Computed values

## Nb$_3$CoAl$_3$Ge$_2$ [P-62m]
r²SCAN results
magnitude of e²qQ/h at the Co site: 29.7 MHz
highest-frequency Co NQR line: 6.37 MHz
Al-site V$_{zz}$: -1.79 ×10²¹ V/m²
(V$_{xx}$ − V$_{yy}$)/V$_{zz}$ at the Al site: 0.13
magnitude of e²qQ/h at the Al site: 6.35 MHz
highest-frequency Al NQR line: 1.90 MHz

## Ba$_3$Co$_{10}$O$_{17}$ [R-3m]
HSE06 results
calculated band gap E$_g$: 0.00 eV

## LaAsTe [Pnma]
HSE06+SOC results
Seebeck coefficient S$_a$ of the undoped material at 600 K: 46 μV/K
Seebeck coefficient S$_a$ of the undoped material at 900 K: 56 μV/K
S$_b$ (undoped, 300 K): -136 μV/K
S$_b$ (undoped, 600 K): -56 μV/K
S$_b$ (undoped, 900 K): -36 μV/K

## SrMg$_6$In$_2$ [P4/mmm]
r²SCAN results
bulk elastic modulus: 39 GPa

## Sc$_{0.25}$Ti$_{0.75}$Rh$_3$ [Pm-3m], disordered solid solution
r²SCAN results
V/N: 14.2 A^3/atom

## Nb$_4$V$_3$C$_6$ [R3]
r²SCAN results
shear modulus μ: 166 GPa
Young modulus: 405 GPa

## NaCdZn$_2$F$_8$ [I-4]
r²SCAN results
nearest-neighbour bond length d(Zn–F): 1.88 Å
nearest-neighbour bond length d(Cd–F): 2.26 Å
nearest-neighbour bond length d(Na–F): 2.30 Å

## YSe [P6$_3$/mmc]
r²SCAN results
intraband plasma frequency: 2.68 eV
root-mean-square Fermi velocity: 4.74 ×10⁵ m/s
resistivity–mean free path product (ρλ): 36.1 ×10⁻¹⁶ Ω m²
ω$_p$,min: 2.02 eV
ħω_p (max): 2.95 eV
resistivity × MFP along the best axis: 32.1 ×10⁻¹⁶ Ω m²